DFT results

Ca$_2$LaInTe$_4$ (space group P2/m) | r2SCAN+rVV10 | In quadrupolar coupling constant C$_Q$ (absolute value): 10.6 MHz | highest nuclear quadrupole resonance frequency of indium: 1.76 MHz
La$_2$MgCSb (space group P4/mmm) | r²SCAN | Mg quadrupolar coupling constant C$_Q$ (absolute value): 23.7 MHz | highest nuclear quadrupole resonance frequency of magnesium: 7.10 MHz | EFG tensor eigenvalue V$_{zz}$ for C: 2.27 ×10²¹ V/m² | electric field gradient asymmetry η at the carbon nucleus: 0.00 | EFG tensor eigenvalue V$_{zz}$ for Sb: -12.7 ×10²¹ V/m² | electric field gradient asymmetry η at the antimony nucleus: 0.00
Rb2KPuF6 (space group P21/c) | r2SCAN+U | K quadrupolar coupling constant C$_Q$ (absolute value): 1.36 MHz | highest nuclear quadrupole resonance frequency of potassium: 0.690 MHz
tetragonal Li2RuF6 (space group No. 136) | r²SCAN | Ru quadrupolar coupling constant C$_Q$ (absolute value): 250 MHz | highest nuclear quadrupole resonance frequency of ruthenium: 74.9 MHz